HSE06 predicts that HgAgS [C2/m] has a unit-cell volume of 312.1 Å³ and a number of atoms in the cell of 12.

PBE predicts that CaKP [P4/nmm] has a unit-cell volume of 190.0 Å³ and a number of formula units Z of 2.

r2SCAN predicts that CoRu9 [P-6m2] has a unit-cell volume (10 atoms) of 133.3 Å³.

vdW-DF predicts that In3AlN4 [P-43m] has a unit-cell volume of 121.9 Å³ and a number of atoms in the cell of 8.

PET-OMat-S (machine-learned potential) predicts that AlAuSe2 [R-3m] has a unit-cell volume (hexagonal axes, Z = 3) of 284.1 Å³.

SevenNet-0+D3(BJ) (machine-learned potential) predicts that Cs2SnBr2I4 [Imm2] has a unit-cell volume (Z = 2) of 738.7 Å³.

SevenNet-0 (machine-learned potential) gives Mo8Ta [I4/mmm] a unit-cell volume of 291.3 Å³ and a number of atoms in the cell of 18.

vdW-DF-cx gives AuCu4Sn [F-43m] a unit-cell volume of 338.5 Å³, a number of atoms in the cell of 24 and a volume per atom of 14.10 Å³.

PET-MAD-S 1.6 (machine-learned potential) gives Sn4Ni2Pd [C2/m] a unit-cell volume of 262.9 Å³ and a number of formula units Z of 2.

PBEsol predicts that GdGaO3 [C2/m] has a unit-cell volume of 271.2 Å³, a number of formula units Z of 4 and a volume per atom of 13.56 Å³.

r2SCAN predicts that Sn2IF3 [Cmcm] has a unit-cell volume (24 atoms) of 553.0 Å³.

EAM (force field) predicts that D022 Ni3Mo has a unit-cell volume (Z = 2) of 94.94 Å³ and a volume per atom of 11.87 Å³.